- Ho2C2Se [No. 15]: r2SCAN meta-GGA unit-cell volume 356.6 Å³, number of formula units Z 4
- MgZnSSe [P3m1]: PBEsol+U unit-cell volume 89.87 Å³, number of formula units Z 1
- CdGePAs [Cc]: SevenNet-0 (machine-learned potential) unit-cell volume 394.8 Å³, number of formula units Z 4
- A15 Nb3Sb: r2SCAN meta-GGA unit-cell volume (Z = 2) 147.2 Å³, volume per atom 18.41 Å³
- Sr5O4(O2) [C2/m]: HSEsol unit-cell volume 349.8 Å³, number of formula units Z 2
- Sr2TeH2 [No. 139]: r2SCAN meta-GGA unit-cell volume (Z = 2) 226.5 Å³, volume per atom 22.65 Å³
- ZrV2O6 [No. 62]: r2SCAN+U unit-cell volume (Z = 4) 371.2 Å³
- delafossite copper gallium oxide: DFT (PBE) unit-cell volume (hexagonal axes, Z = 3) 136.4 Å³, volume per atom 11.37 Å³
- Tl2Si2O7 [No. 12]: HSE06 hybrid DFT unit-cell volume (22 atoms) 280.3 Å³
- AgCdPS4 [I-4]: PET-OMat-S+D3(BJ) (machine-learned potential) unit-cell volume (Z = 2) 330.2 Å³
- ordered CdTe0.25Se0.75 [No. 221]: AM05 unit-cell volume 188.8 Å³, number of atoms in the cell 8
- TiTaPdAl3 [No. 38]: WC unit-cell volume (12 atoms) 186.8 Å³
- Na2PbCeBr8 [No. 10]: r2SCAN+rVV10 unit-cell volume 399.0 Å³, number of atoms in the cell 12
- boric oxide (B2O3) [No. 1]: r2SCAN+rVV10 unit-cell volume 477.9 Å³, number of formula units Z 6, volume per atom 15.93 Å³
- InGa5B2N8 [No. 160]: PET-OMat-S (machine-learned potential) unit-cell volume (hexagonal axes) 518.1 Å³, number of formula units Z 3
- Zr2N [No. 141]: r2SCAN meta-GGA unit-cell volume 197.0 Å³, number of atoms in the cell 12